First-principles data

## dhcp Al [P63/mmc]
EAM (force field) results
unit-cell volume (4 atoms): 67.42 Å³

## YAl₃Se₆ [C2/c, #15]
r²SCAN+rVV10 results
unit-cell volume: 1016 Å³
number of atoms in the cell: 40

## TlMnPuCl₆ [P-31c, #163]
r²SCAN+U results
unit-cell volume: 567.9 Å³
number of formula units Z: 2

## MoPBr [P-6m2]
DFT-LDA results
unit-cell volume (6 atoms): 105.8 Å³

## AsN₃S₂₀Cl₄ [P1, #1]
r²SCAN+D4 results
unit-cell volume (Z = 1): 771.7 Å³

## RbKAuI [R3m, #160]
r²SCAN+rVV10 results
unit-cell volume (hexagonal axes): 501.4 Å³
number of atoms in the cell: 12
volume per atom: 41.78 Å³

## niggliite (PtSn)
PET-OMat-S (machine-learned potential) results
unit-cell volume: 83.21 Å³
number of atoms in the cell: 4

## LuInV₂O₈ [I-4, #82]
PET-OMat-S (machine-learned potential) results
unit-cell volume (24 atoms): 276.9 Å³

## purple plague (AuAl₂)
DFT-LDA results
unit-cell volume (Z = 4): 212.4 Å³

## CsAgSe [I4/m, #87]
HSE06 hybrid DFT results
unit-cell volume: 1107 Å³
number of formula units Z: 8
volume per atom: 46.11 Å³

## Sb [Pm-3m]
DFT (PBE) results
unit-cell volume (1 atom): 29.97 Å³

## (O2)2Al4(F2)F14 [Pm]
r²SCAN+rVV10 results
unit-cell volume: 843.8 Å³
number of atoms in the cell: 72

## KBaSrO₆At [F-43m, #216]
DFT (PBEsol) results
unit-cell volume (40 atoms): 659.3 Å³
volume per atom: 16.48 Å³

## HfMgTi₂Bi₂ [I4mm, #107]
r2SCAN meta-GGA results
unit-cell volume (12 atoms): 269.4 Å³

## Al₃Ag [P4/mmm, #123]
DFT (PBEsol) results
unit-cell volume: 65.01 Å³
number of formula units Z: 1

## Zn₂GaNO₂ [Cmc2₁, #36]
PBE0 results
unit-cell volume: 282.6 Å³
number of atoms in the cell: 24

## FeSc₃O₆ [R-3, #148]
r2SCAN meta-GGA results
unit-cell volume (hexagonal axes, 60 atoms): 689.4 Å³
volume per atom: 11.49 Å³

## Cs2TeBr6 [P-3m1]
r²SCAN+rVV10 results
unit-cell volume (9 atoms): 321.2 Å³
volume per atom: 35.69 Å³

## Ta4Te5S3 [Cm]
r²SCAN+rVV10 results
unit-cell volume: 593.4 Å³
number of atoms in the cell: 24

## D8m V₅Si₃
r2SCAN meta-GGA results
unit-cell volume (32 atoms): 410.9 Å³
volume per atom: 12.84 Å³

## Sc₂BC₂ [I4/mmm, #139]
DFT (PBEsol) results
unit-cell volume: 115.3 Å³
number of atoms in the cell: 10

## BaCuB₂O₅ [C2, #5]
revPBE+D3 results
unit-cell volume (18 atoms): 239.2 Å³

## CrIr2Ru3 [Amm2]
MACE-MPA-0 (machine-learned potential) results
unit-cell volume: 166.0 Å³
number of formula units Z: 2

## KClF [I4/mmm]
r²SCAN+rVV10 results
unit-cell volume (Z = 4): 254.3 Å³
volume per atom: 21.19 Å³